| compound | space group | case | theory | result | experiment |
|---|---|---|---|---|---|
| SrInSn$_3$ | Pnma, #62 | - | DFT-r2SCAN | resistivity times mean free path along worst axis 24.3 ×10⁻¹⁶ Ω m² | - |
| NaPd$_2$H$_2$ | I4/mmm, #139 | - | DFT-r2SCAN | density 5.75 g/cm³; energy above competing phases 53 meV/atom; cohesive energy 2.99 eV/atom; states at Fermi level 0.17 per eV per atom | - |
| La2Te2S | Cmc21 | - | DFT-HSE06 | theoretical least direct gap 1.86 eV | - |
| PdAsSe3 | P21/m | - | r2SCAN+rVV10 | states at the Fermi level 0.75 per eV per atom | - |
| TaPdAl | I4mm | - | DFT-PBEsol | elastic constant C13 146.7 GPa; elastic constant C33 269.6 GPa; elastic constant C44 123.4 GPa; Drude plasma energy (mean over directions) 4.040 eV; Drude plasma energy (in the basal plane) 4.224 eV; Drude plasma energy (along c) 3.646 eV | - |
| Mg$_2$InPN$_4$ | Pmn2$_1$, #31 | valence-band holes | r2SCAN+SOC | Seebeck coefficient at 600 K (doping 1e+18 per cm³) 736 μV/K; Seebeck coefficient at 600 K (doping 1e+19 per cm³) 538 μV/K; Seebeck coefficient at 600 K (doping 1e+20 per cm³) 340 μV/K; Seebeck coefficient at 600 K (doping 1e+21 per cm³) 147 μV/K | - |
| FeGaAl | I4mm | double counting: fixed, bands: r2scan, kelvin: 600 | r2SCAN+DMFT at 600 K with a fixed double counting | magnetic ions' share of the states at the poorer edge of the gap by DMFT, taken as 0 if there is no gap or a wide band sets it 0.00 %; mean lasting moment of the Fe atoms by DMFT 0.13 μB | - |
| CsErZnSe3 | Cmcm | - | r2SCAN+rVV10 | elastic constant (C44) 11.5 GPa; elastic constant (C55) 25.8 GPa; elastic constant (C66) 17.9 GPa | - |
| MgAs2O6 | P-31m | temperature: 300 | DFT-r2SCAN | lattice thermal conductivity in its best direction at 300 K by the Boltzmann equation in r2SCAN 24.79 W/(m K); mean lattice thermal conductivity with one isotope of each element at 300 K by the Boltzmann equation in r2SCAN 19.82 W/(m K); share of the heat-carrying phonons' scattering that is by four-phonon collisions at 300 K by the Boltzmann equation in r2SCAN 4.0 %; free path beyond which half of the heat is carried at 300 K by the Boltzmann equation in r2SCAN 44.6 nm; lattice thermal conductivity along a at 300 K by the Boltzmann equation in r2SCAN 24.79 W/(m K); lattice thermal conductivity along b at 300 K by the Boltzmann equation in r2SCAN 24.79 W/(m K) | - |
| KLuO$_2$ | P6$_3$/mmc, #194 | - | PBE0 | lowest optical phonon at the zone centre (negative if imaginary) 40.44 cm⁻¹ | - |
| ordered Sr$_{0.5}$Ca$_{0.5}$F$_2$ | P4/mmm, #123 | - | DFT-r2SCAN | highest phonon frequency 433 cm-1; highest longitudinal phonon frequency at gamma 433 cm-1; mean phonon frequency 235 cm-1; Debye temperature of the mean phonon frequency 450 K; widest phonon gap 0 cm-1; zero point energy 43.7 meV/atom | Sr0.5Ca0.5F2 (alloy, Fm-3m): Debye temperature = 346 K (diffraction, X-ray Debye-Waller factor) |
| RaPuBr$_6$ | R$\bar{3}$, #148 | - | r2SCAN+rVV10 | sizes of spin moments (with spin-orbit coupling, Pu) 3.82 μB; net spin moment (with spin-orbit coupling) 3.86 μB per formula unit | - |
| MgAg2Zn | Imm2 | - | DFT-r2SCAN | interband ε2 (3 eV) 5.9; interband ε2 (5 eV) 2.4 | - |
| orthorhombic Sr$_2$Sn(100) grown on orthorhombic tantalum(V) nitride (110) | - | - | r2SCAN+rVV10 with HSE06 band edges | valence offset (film less substrate) 1.88 eV; conduction offset (film less substrate) 0.173 eV | - |
| MgCu$_2$Ga | P4/mmm, #123 | shear strain of +2.4% between the [100] and [001] directions | HISS | lowest optical phonon at the zone centre (negative if imaginary) 82.93 cm⁻¹ | - |
| Y$_6$SnSb$_5$ | C2/m, #12 | - | r2SCAN+rVV10 | wavelength (dip in reflectance) 570 nm; reflectance (dip in reflectance) 33 % | - |
| CaNpO$_4$ | C2/m, #12 | - | DFT-r2SCAN | sizes of spin moments (with spin-orbit coupling, Np) 0.87 μB; net spin moment (with spin-orbit coupling) 0.93 μB per formula unit | - |
| HfAuAg(110) | P4/mmm, #123 | t$_{film}$ = 9.9 Å | SOGGA | work function 4.48 eV | - |
| LaAuZn$_2$Al | Imm2, #44 | - | DFT-r2SCAN | theoretical band gap 0.00 eV | - |
| NiPd$_8$In$_3$ | Fmmm, #69 | double counting: fixed, kelvin: 600 | PBEsol+DMFT at 600 K with a fixed double counting, paramagnetic | paramagnet's gap by DMFT 0.0 eV; paramagnet's largest lasting local moment along one axis by DMFT 0.80 μB; largest instantaneous local moment along one axis by DMFT 1.05 μB | - |
| diamond cubic Si | - | B–Si complex (B$_{\mathrm{Si}}$–Si$_{\mathrm{i}}$) | DFT-HSE06 | net spin moment (charge +1) 0 μB; net spin moment (charge -1) 0 μB | - |
| Ti3SBr4Cl3 | P3 | - | r2SCAN+U+rVV10 | mean electron mass 16.00 m_e | - |
| K$_2$Ce$_2$PuSe$_6$ | C2/m, #12 | - | r2SCAN+rVV10 | mean Bader basin volume (K) 22.4 Å³; mean Bader basin volume (Ce) 20.6 Å³; mean Bader basin volume (Pu) 21.2 Å³; mean Bader basin volume (Se) 40.6 Å³ | - |
| Ca$_4$GeN$_4$ | P2$_1$/c, #14 | Ni-on-Ge substitution (Ni$_{\mathrm{Ge}}$), in the growth limit that most favours this defect | r2SCAN with HSE06 band edges | formation energy with Fermi level at valence band top (charge 0) 2.08 eV; formation energy with Fermi level at valence band top (charge -1) 3.69 eV | - |